Formula, Symmetry, Case, Theory, Remark, Result
orthorhombic GdRhZn, Pnma, -, DFT (r2SCAN), -, field gradient Vzz (Gd) 5.57 ×10²¹ V/m²; field gradient's asymmetry (Gd) 0.21; quadrupole coupling size (Gd) 171 MHz; highest NQR line (Gd) 86.1 MHz; field gradient Vzz (Rh) -8.01 ×10²¹ V/m²; field gradient's asymmetry (Rh) 0.78
Ru(0001) in contact with Nb2O5(111) (B-type pentoxide structure), -, -, r²SCAN+rVV10 with HSE06 band edges, -, electron barrier 0.562 eV
monoclinic RbKCuCl4, P2_1/m, -, r²SCAN+rVV10, -, magnetic moment 0.00 μB/atom
orthorhombic ordered Cd0.5Zn0.5S, Pna2_1, hydrogen in an interstitial position, r²SCAN with HSE06 band edges, -, transition level above valence band (+1/-1) 2.10 eV; transition level below conduction band (+1/-1) 0.59 eV
monoclinic C14H20FNOS, P2_1, -, r²SCAN+rVV10, -, quadrupole coupling size (N) 5.79 MHz; highest NQR line (N) 4.44 MHz; field gradient Vzz (S) -20.3 ×10²¹ V/m²; field gradient's asymmetry (S) 0.45; quadrupole coupling size (S) 34.0 MHz; highest NQR line (S) 17.6 MHz
monoclinic Zr2IrGa, P2_1/m, -, DFT (r2SCAN), "metallic, and in good metals electrons carry most of the heat", bulk over shear modulus 2.55; longitudinal sound speed 4.73 km/s; transverse sound speed 2.40 km/s; mean sound speed 2.69 km/s; Debye temperature 299 K; minimum lattice thermal conductivity 0.74 W/(m K)
cubic HoTe(100)/cubic SrS(100) interface, -, -, r²SCAN+rVV10, this method failed a lab check: work of separation, work of separation 0.805 J/m²
tetragonal Zr3GeO8(001)/tetragonal WSi2(001) interface, -, -, r²SCAN+rVV10, this method missed its lab check, static permittivity of the film along the normal 15.7